Computed values

Cu2CoCl4 (space group I-42m) / r2SCAN+U / Bader volume averaged over Cu sites 14.6 Å^3 / Bader volume averaged over Co sites 12.9 Å^3 / Bader volume averaged over Cl sites 27.2 Å^3
FeNaS3Ti (space group P2_1/m, monoclinic) / r2SCAN meta-GGA / Bader volume averaged over Na sites 9.8 Å^3 / Bader volume averaged over Fe sites 11.5 Å^3 / Bader volume averaged over Ti sites 9.4 Å^3 / Bader volume averaged over S sites 27.7 Å^3
Ga2In3Mg2 (space group P-1, triclinic) / r2SCAN meta-GGA / Bader volume averaged over Mg sites 7.7 Å^3 / Bader volume averaged over In sites 29.2 Å^3 / Bader volume averaged over Ga sites 27.4 Å^3
Ir4PSi (space group P4/mmm, tetragonal) / r2SCAN meta-GGA / Bader volume averaged over Ir sites 17.6 Å^3 / Bader volume averaged over Si sites 6.2 Å^3 / Bader volume averaged over P sites 10.3 Å^3